r2SCAN+rVV10 gives ZrV2S4Se2 in P-3m1 (-0.75% biaxial strain in the (0001) plane) (remark: without LO-TO splitting) a top optical phonon of 388 cm-1.